DFT results

We ran r2SCAN+rVV10 on CaRa₂Te₃ [P3̄m1] and found that its mean atoms-in-molecules (AIM) charge on Ra is 1.43 e, its mean atoms-in-molecules (AIM) charge on Ca is 1.50 e and its mean atoms-in-molecules (AIM) charge on Te is -1.45 e.
When ordered RbTe₀.₅Se₀.₅ [Pnma] is calculated with r2SCAN+rVV10, the mean atoms-in-molecules (AIM) charge on Rb is 0.78 e, the mean atoms-in-molecules (AIM) charge on Te is -0.57 e and the mean atoms-in-molecules (AIM) charge on Se is -0.98 e.
When Al₄BaPd [Cmcm] is calculated with r²SCAN, the mean atoms-in-molecules (AIM) charge on Ba is 1.00 e, the mean atoms-in-molecules (AIM) charge on Pd is -3.16 e and the mean atoms-in-molecules (AIM) charge on Al is 0.54 e.
We ran r²SCAN on Rh₂TiV [Amm2] and found that its mean atoms-in-molecules (AIM) charge on Ti is 1.42 e, its mean atoms-in-molecules (AIM) charge on V is 1.06 e and its mean atoms-in-molecules (AIM) charge on Rh is -1.24 e.